optB86b-vdW predicts that Zr5Sn3 [P6_3/mcm, hexagonal] has a conventional cell volume of 358.9 Å³ and a number of atoms in the cell of 16.
DFT-PBEsol gives MgAgCl3 [R-3] a conventional cell volume (hexagonal axes) of 647.3 Å³ and a number of formula units Z of 6.
r2SCAN+rVV10 predicts that rhombohedral KIO3 has a conventional cell volume (hexagonal axes) of 258.2 Å³, a number of formula units Z of 3 and a volume per atom of 17.21 Å³.
DFT-r2SCAN gives CaMgPd [Pnma] a conventional cell volume (Z = 4) of 268.2 Å³.